Calculated properties

compound; space group; functional; result
Li4MnSn2Se7; Cc; r2SCAN; "volume of the unit cell 1435 Å³; number of formula units Z 4; volume per atom 25.62 Å³"
O1-LiTiS₂; -; vdW-DF3-opt2; "conventional cell volume 61.96 Å³; number of formula units Z 1"
LaTi2ScO6; Cm; SevenNet-l3i5 (machine-learned potential); "cell volume V 250.4 Å³; number of formula units Z 2"
SnGeSe₂; #36; PET-OMAD-S (machine-learned potential); "unit cell volume 392.6 Å³; number of formula units Z 4"